Computed values

| Crystal | Symmetry | Case | Functional | Remark | Enthalpy of formation [eV atom⁻¹] | lab value |
|---|---|---|---|---|---|---|
| tetragonal copper cadmium germanium selenide | - | - | HSE | - | -0.47 | - |
| tetragonal NaAgCdGeO4 | #82 | - | GGA-PBEsol | - | -1.25 | - |
| LiMgVF6 | P42nm | - | r2SCAN+U | - | -3.43 | - |
| tetragonal LiSr2Pd4As3 | #115 | - | r²SCAN | - | -0.86 | - |
| tetragonal ordered AuAl0.5Ga0.5S2 | #82 | - | GGA-PBEsol | - | -0.49 | - |
| AuGaS2 | P42/m | - | HSE | - | -0.54 | - |
| orthorhombic CuSbSe | #60 | - | r²SCAN | - | -0.16 | - |
| cubic Ho6Zn23 | #225 | - | r²SCAN | - | -0.36 | - |
| monoclinic LiMnMoO4F | #15 | - | r²SCAN | - | -2.33 | - |
| monoclinic MoVS3Se | #6 | - | HSE06+D3(BJ) | doubtful: it includes the strain energy of another functional's geometry | -0.95 | - |
| monoclinic CsPaBr4 | #12 | - | r2SCAN+rVV10 | - | -1.81 | - |
| MgHfRuCu | F-43m | - | GGA-PBEsol | - | -0.20 | - |
| monoclinic Ti5Ta5Mo2 | #12 | - | r²SCAN | - | -0.01 | - |
| orthorhombic AgScMoO5 | #62 | - | r²SCAN | - | -2.25 | - |
| hexagonal YInCO | #186 | - | WC | - | -1.18 | - |
| tetragonal Cd2YSi2 | #139 | - | PET-MAD-S 1.6 (machine-learned potential) | - | -0.22 | - |
| Li4Ca3Si2N6 | C2/m | - | r²SCAN | - | -1.16 | - |
| monoclinic HfZr2Pd2Cu2As4 | #6 | - | r²SCAN | - | -0.74 | - |
| RbCo2SbCl8 | R-3 | - | r2SCAN+U+rVV10 | - | -1.19 | - |
| alpha-tricadmium diphosphide | - | - | GGA-PBE | - | -0.08 | formation enthalpy = -27.4 kcal/mol (298 K) |
| FeNi7Pd2 | P2/m | - | r²SCAN | - | 0.03 | - |
| monoclinic ordered Hg0.5Mg0.5S0.75Te0.25 | #8 | - | SevenNet-l3i5 (machine-learned potential) | - | -0.65 | - |
| orthorhombic CsAu2F3 | #71 | - | r²SCAN | - | -1.23 | - |
| orthorhombic MoPt2Cu | #47 | - | r²SCAN | - | -0.24 | - |
| tetragonal LaTa2Ru2 | #139 | - | r²SCAN | - | -0.29 | - |
| tetragonal YSi3 | #139 | - | SCAN | doubtful: it includes the strain energy of another functional's geometry | -0.32 | - |
| hexagonal CrV2WN4 | #187 | 9% unlike-species pairs, P-6m2 ordering | MS0 | doubtful: it includes the strain energy of another functional's geometry | -0.69 | - |
| rhombohedral CaPdZnAl | #160 | - | r²SCAN | - | -0.59 | - |
| monoclinic CrPt8Ga2 | #12 | - | r²SCAN | - | -0.38 | - |
| Fe2P-type Pd2Ge | - | - | r2SCAN-L | - | -0.47 | - |
| Fe2Ni5 | C2/m | - | LDA | doubtful: it includes the strain energy of another functional's geometry | -0.02 | - |
| Ca2GaGeN | P21/m | - | r²SCAN | - | -0.85 | - |